First-principles data

Compound; Space group; System; Method; Remark; Result
Hf4PtGa3; Pmm2, No. 25; -; r2SCAN; -; "ε″ (interband, 3 eV) 11; ε″ (interband, 5 eV) 10"
Rb2Sb2Se3S; P1, No. 1; Sn atom occupying a Sb lattice site, 1a site at (0.73, 0.26, 0.47); HSE06; further charges may be stable; "(-/+) defect level above the top of the valence band 0.94 eV; (-/+) defect level below the bottom of the conduction band 1.20 eV"
Fe2Ni9Si; P4/mmm, No. 123; -; MACE-MPA-0 (machine-learned potential); -; "elastic modulus C44 130.2 GPa; Poisson's ratio (Hill) 0.300; longitudinal wave speed cL in a polycrystal 6.345 km/s; polycrystalline transverse sound velocity 3.391 km/s; Debye temperature from elastic constants 506.5 K"
C2H3F2NO; P21/c, No. 14; -; r2SCAN+rVV10; -; "dNN(H–N) 1.02 Å; dNN(C–H) 1.09 Å; dNN(C–O) 1.24 Å; dNN(C–F) 1.36 Å"
erbium(III) hydroxide (Er(OH)3); P63/m, No. 176; -; r2SCAN; -; "phonon cut-off frequency ν_max 3804 cm-1; frequency of the highest longitudinal optical (LO) mode at the Γ point 3804 cm-1; phonon band center 889 cm-1; ΘD from the first moment of the phonon DOS 1706 K; maximum phonon gap width Δω_max 2930 cm-1; energy of zero-point lattice vibrations 165.3 meV per atom"
Li3BO3; P21/c; Co on Li's site, site 4e at 0.01 0.23 0.48; HSE06; -; "(+/2+) defect level above the top of the valence band 0.23 eV; (+/2+) defect level below the bottom of the conduction band 7.04 eV; (0/+) defect level above the top of the valence band 3.99 eV; (0/+) defect level below the bottom of the conduction band 3.28 eV; (-/0) defect level above the top of the valence band 5.88 eV; (-/0) defect level below the bottom of the conduction band 1.39 eV"
MgAlON; Pca21, No. 29; -; r2SCAN; -; "B/G ratio 1.93; longitudinal speed of sound 9.47 km/s; transverse sound velocity 5.24 km/s; average acoustic velocity 5.84 km/s; ΘD 780 K; κ_min 2.2 W/mK"
chalcopyrite AgAlSe2; I-42d; -; B1WC; -; lowest ω_opt(Γ) (< 0 if imaginary) 28.57 cm-1
VFePdPt; I-4m2, No. 119; -; r2SCAN; -; "reflectance at 450 nm 57 %; reflectance at 550 nm 60 %; reflectance at 633 nm 61 %; reflectance at 650 nm 62 %"
BiScTe3; R3m; -; r2SCAN + spin-orbit coupling; The undoped crystal's own electrons and holes change the coefficient by 10 μV/K or more up to 10¹⁹ per cm³ at 300 K, up to 10¹⁹ at 600 K and up to 10²⁰ at 900 K, and the second set's often at heavier doping and lower temperature too. Those values hang on the gap, and on giving electrons and holes the same relaxation time. r2SCAN usually makes a gap too narrow. HSE06 gives these bands a gap of 0.02 eV; "thermopower S (undoped, a direction, 900 K) 11 uV/K; thermopower S (undoped, c direction, 300 K) 109 uV/K; thermopower S (undoped, c direction, 600 K) 147 uV/K; thermopower S (undoped, c direction, 900 K) 154 uV/K"
Sc2MnRu3; P63/mmc, No. 194; -; r2SCAN; -; DOS at EF 0.94 per eV per atom
Bi2NiPtO6; R3, No. 146; -; r2SCAN+U; -; "E_hull 49 meV per atom; density 10.15 g cm⁻³; E_form (SOC) -1.054 eV/atom"
InGa2PaBr8; P2/m, No. 10; -; r2SCAN+rVV10; -; "effective density of states for holes at T = 300 K 8.2e+19 cm⁻³; energy separation between the two highest valence bands 0.06 eV"
LuPt2Cu3; R3m, No. 160; -; r2SCAN; -; "reflectance at 450 nm 53 %; reflectance at 550 nm 64 %; reflectance at 633 nm 61 %; reflectance at 650 nm 61 %"
Ti6Ga2N; I4/mmm, No. 139; -; HSE06; -; cell volume per atom 15 Å3/atom
Na3LiAt4; Cmmm, No. 65; -; r2SCAN+rVV10 shifted to the HSE06 gap; -; "n∞ 2.03; high-frequency dielectric constant ε∞ 4.10; 589 nm refractive index 2.11; optical anisotropy Δn in the long-wavelength limit 0.000; birefringence Δn at 589 nm 0.001; Abbe number Vd 17"
Sr2RhRuO6; R-3; -; r2SCAN; -; "site-resolved magnetic moment (Rh) 0.22 μB; site-resolved magnetic moment (Ru) 1.45 μB; site-resolved magnetic moment (O) 0.13 μB"
La2AgAlS5; Cmc21; -; r2SCAN; -; static dielectric constant κ 19
AgCuIn2Te4; I-42m, No. 121; mobile holes (h⁺); r2SCAN + spin-orbit coupling; The undoped crystal's own electrons and holes change the coefficient by 10 μV/K or more up to 10¹⁸ per cm³ at 300 K, up to 10¹⁹ at 600 K and up to 10²⁰ at 900 K, and the second set's often at heavier doping and lower temperature too. Those values, of which some even have their sign reversed, hang on the gap, and on giving electrons and holes the same relaxation time. r2SCAN usually makes a gap too narrow. HSE06 gives these bands a gap of 0.52 eV; "peak τ-scaled power factor σS²/τ at 600 K under the constraint abs(S) ≥ 100 μV K⁻¹ 15 ×10¹⁰ W/(m K² s); peak τ-scaled power factor σS²/τ at 900 K under the constraint abs(S) ≥ 100 μV K⁻¹ 32 ×10¹⁰ W/(m K² s)"
SrCa6Ir; C2/c; -; r2SCAN; -; "density 2.66 g cm⁻³; formation energy ΔEcp relative to the most competing phases 21 meV per atom; crystal binding energy relative to isolated atoms 2.84 eV/atom; DOS at EF 0.68 per eV per atom"
Ti3Pt2Ga3; P-62m, No. 189; -; r2SCAN; -; "absorption cross section per unit volume of a small sphere in water from 400 to 700 nm 14 μm²/μm³; absorption cross section per unit volume of a small sphere in water from 700 to 1350 nm 3.9 μm²/μm³"
Sr5Ge2N6; C2/c, No. 15; 300 K; r2SCAN; -; "third-order anharmonic force in classically sampled thermal configurations as a percent of the harmonic force 16; percent of heat-carrying phonon scattering due to four-phonon processes 18; percentage contribution of tunneling to thermal conductivity 39"
Ti4AuInN2; P-6m2, No. 187; -; r2SCAN; -; "Fermi velocity vF (rms) 0.33 ×10⁶ m/s; logarithmic average phonon frequency ω_log 25 meV; ħω̄_2 36 meV; λ⟨ω²⟩ 490 meV²; phonon energy ħω where cumulative λ(ω) reaches λ/2 30 meV; highest phonon energy ħω_max 73 meV"
C20H14N2; P-1, No. 2; -; r2SCAN+rVV10; -; "single-crystal elastic constant C24 9.9 GPa; single-crystal elastic constant C25 10.5 GPa; single-crystal elastic constant C26 15.2 GPa; single-crystal elastic constant C34 -0.3 GPa; single-crystal elastic constant C35 -1.2 GPa; single-crystal elastic constant C36 0.4 GPa"